Computed values

According to optPBE-vdW, FeAl6Ge2 (P-62m) has a conventional cell volume of 147.7 Å³, a number of formula units Z of 1 and a volume per atom of 16.41 Å³.
According to r2SCAN, NiSi3TaTi (Amm2) has a cell volume (Z = 2) of 167.5 Å³.
At the PET-MAD-S 1.6 (machine-learned potential) level, low cristobalite (silica) shows a unit-cell volume of 172.4 Å³ and a number of atoms in the cell of 12.
According to r2SCAN, Ge6STe5 (P-3m1) has a conventional cell volume (12 atoms) of 305.1 Å³.
According to PET-MAD-S 1.6+D3(BJ) (machine-learned potential), Ag2CdGeTe4 (Fmm2) has a cell volume V (32 atoms) of 1015 Å³ and a volume per atom of 31.71 Å³.
At the r2SCAN level, Ba3Pb2Nb4O15 (P3m1) shows a volume of the unit cell of 337.8 Å³, a number of formula units Z of 1 and a volume per atom of 14.08 Å³.
At the r2SCAN level, AlB3Ga2 (P-3m1) shows a unit cell volume of 136.1 Å³, a number of atoms in the cell of 12 and a volume per atom of 11.34 Å³.
According to PET-OMAD-S (machine-learned potential), Ag2C (Fm-3m) has a volume of the unit cell (12 atoms) of 167.8 Å³.
According to PET-MAD-S 1.6 (machine-learned potential), SeTeZn2 (R3m) has a cell volume (hexagonal axes) of 307.0 Å³ and a number of formula units Z of 3.
At the PBE level, C2Si3 (Cm) shows a volume of the unit cell of 238.4 Å³ and a number of atoms in the cell of 20.
According to PBEsol, CsMoO6Te (P312) has a unit cell volume of 162.1 Å³ and a number of atoms in the cell of 9.
At the rev-vdW-DF2 level, Ba4CdZn (Cmmm) shows a unit cell volume of 537.9 Å³, a number of formula units Z of 2 and a volume per atom of 44.82 Å³.
According to PBEsol, In3AlP2Sb2 (Cmm2) has a unit cell volume of 452.6 Å³, a number of atoms in the cell of 16 and a volume per atom of 28.29 Å³.
According to r2SCAN+SOC, LaZn4In (Cmmm) has a conventional cell volume of 232.9 Å³ and a number of formula units Z of 2.
According to PBE, ordered Cd0.25Zn0.75O (P3m1) has a cell volume V (8 atoms) of 106.9 Å³.
According to r2SCAN+rVV10, Be2SnSiP4 (I-4) has a cell volume (16 atoms) of 289.9 Å³.
At the PBEsol level, GeNi2Pd4Sn2 (Pm) shows a unit cell volume (9 atoms) of 137.6 Å³.
At the r2SCAN level, sodium bifluoride (R-3m) shows a volume of the conventional unit cell (hexagonal axes) of 139.4 Å³, a number of formula units Z of 3 and a volume per atom of 11.62 Å³.
At the r2SCAN level, Al3Ta2Ti3 (P63/mcm) shows a volume of the unit cell of 277.1 Å³, a number of atoms in the cell of 16 and a volume per atom of 17.32 Å³.
According to PBE, YBi2O4I (P4/mmm) has a unit cell volume of 151.6 Å³ and a number of formula units Z of 1.
At the r2SCAN level, AsHg6Nd (P4/nmm) shows a unit cell volume of 432.0 Å³ and a number of atoms in the cell of 16.
According to r2SCAN, HfInIrRu (P63mc) has a unit cell volume (8 atoms) of 144.5 Å³ and a volume per atom of 18.06 Å³.
According to PBEsol, Al3NiPd2Zr3 (P-62m) has a unit cell volume (9 atoms) of 150.9 Å³.
According to PBEsol, ScWCr (Imma) has a conventional cell volume (12 atoms) of 194.4 Å³.
According to r2SCAN, MgO2Zn (P4/nmm) has a unit cell volume of 76.16 Å³ and a number of formula units Z of 2.
At the r2SCAN level, Co4In5Pt (P4/mmm) shows a cell volume of 157.9 Å³, a number of atoms in the cell of 10 and a volume per atom of 15.79 Å³.
According to PBE, zinc-blende gallium phosphide (F-43m) has a unit cell volume of 167.1 Å³ and a number of atoms in the cell of 8.
At the r2SCAN+rVV10 level, S2SeSn2Te (P3m1) shows a unit-cell volume of 156.6 Å³ and a number of formula units Z of 1.
At the PBEsol level, orthorhombic cesium lead bromide shows a unit-cell volume of 734.0 Å³ and a number of formula units Z of 4.
According to PBE, K2WBr6 (Fm-3m) has a conventional cell volume (Z = 4) of 1198 Å³.
At the r2SCAN level, EuF3HMg (Cmc21) shows a unit cell volume (Z = 4) of 318.2 Å³.
At the PBEsol level, CoNi4Pt2RuSi8 (Cm) shows a cell volume V of 410.8 Å³, a number of formula units Z of 2 and a volume per atom of 12.84 Å³.